Simulation summary

cinnabar (mercury(II) sulfide) [P3<sub>2</sub>21] by HSE06+D3(BJ) => cell volume V (Z = 3) 137.8 Å³
Zn<sub>2</sub>Ti<sub>3</sub>O<sub>8</sub> [P6<sub>3</sub>mc] by DFT (r2SCAN) => cell volume 283.1 Å³, number of formula units Z 2
cubic BAs [F-43m] by GFN1-xTB (tight binding) => cell volume 104.5 Å³, number of atoms in the cell 8
Ba<sub>2</sub>ZnSeO<sub>6</sub> [R-3m] by DFT (PBEsol) => volume of the conventional unit cell (hexagonal axes) 783.3 Å³, number of atoms in the cell 60, volume per atom 13.05 Å³
Ca<sub>2</sub>FeO<sub>3</sub>Br [P4/nmm] by r2SCAN+D3(BJ) (remark: not the ground state) => volume of the unit cell (Z = 2) 214.8 Å³, volume per atom 15.34 Å³
chalcopyrite zinc germanium diarsenide [I-42d] by PET-OMat-S (machine-learned potential) => cell volume (16 atoms) 376.8 Å³
TiNb<sub>2</sub>C<sub>2</sub> [C2/c] by DFT (r2SCAN) => unit cell volume (Z = 4) 257.6 Å³, volume per atom 12.88 Å³
Tl<sub>2</sub>MnF<sub>4</sub> [I4/mmm] by DFT (PBEsol) => unit cell volume 242.2 Å³, number of formula units Z 2
BaGeP<sub>2</sub>S<sub>8</sub> [C2/m] by DFT (r2SCAN) => unit cell volume (24 atoms) 570.2 Å³
Ba<sub>2</sub>SrHfTi<sub>2</sub>O<sub>9</sub> [Cmmm] by DFT (PBE) => conventional cell volume (30 atoms) 401.1 Å³, volume per atom 13.37 Å³
BaSrHfSnO<sub>6</sub> [F-43m] by DFT (r2SCAN) => unit-cell volume (40 atoms) 560.0 Å³
Ba<sub>2</sub>Sr<sub>4</sub>Ca<sub>3</sub> [C2/m] by DFT (r2SCAN) => conventional cell volume 961.0 Å³, number of atoms in the cell 18
MnNi<sub>2</sub>Al<sub>4</sub> [R-3m] by DFT (PBEsol) => unit cell volume (hexagonal axes, 21 atoms) 276.3 Å³
TiTe<sub>2</sub>S [P2<sub>1</sub>/m] by DFT-LDA => unit cell volume 179.2 Å³, number of atoms in the cell 8
Hf3S4Se2 [P3m1] by r2SCAN+D3(BJ) => cell volume V 209.6 Å³, number of atoms in the cell 9, volume per atom 23.29 Å³
Cs2SiF6 [Fm-3m] by CHGNet 0.3.0 (machine-learned potential) => unit cell volume 732.8 Å³, number of atoms in the cell 36, volume per atom 20.36 Å³
Fe<sub>5</sub>Co<sub>3</sub>PtNi [Amm2] by PET-OMat-S (machine-learned potential) => unit cell volume (Z = 2) 236.4 Å³, volume per atom 11.82 Å³
GeSi<sub>3</sub>O<sub>8</sub> [C2] by MACE-MPA-0 (machine-learned potential) => volume of the conventional unit cell 376.9 Å³, number of atoms in the cell 24
BaHoAgSe<sub>2</sub>S [Cmcm] by r2SCAN+rVV10 => unit cell volume (24 atoms) 607.9 Å³, volume per atom 25.33 Å³
Cl3KZr [P63/mmc] by PET-OMat-S (machine-learned potential) => unit cell volume 278.6 Å³, number of formula units Z 2
Sr<sub>2</sub>NiSbO<sub>6</sub> [I4/m] by DFT (r2SCAN) => conventional cell volume 490.8 Å³, number of formula units Z 4
MgCd4S2Se3 [R3m] by DFT (PBEsol) => unit cell volume (hexagonal axes) 789.0 Å³, number of atoms in the cell 30
Mg4SiGeO8 [F-43m] by DFT (PBEsol) => conventional cell volume 546.5 Å³, number of formula units Z 4, volume per atom 9.759 Å³
VWAl [P3m1] by DFT-LDA => cell volume (3 atoms) 42.48 Å³, volume per atom 14.16 Å³